HSE gives Sn3W(PO4)6 (R3) a calculated band-gap energy of 4.21 eV.

HSE gives MgZn2P2 (P-3m1) a calculated band-gap energy of 1.24 eV.

r²SCAN gives AcCdGa$_{3}$ (I$\bar{4}$m2, no. 119) a calculated band-gap energy of 0.00 eV.

evGW@r2SCAN gives Zr$_{3}$Pd$_{4}$Bi$_{3}$As (I222, no. 23) a calculated band-gap energy of 0.64 eV.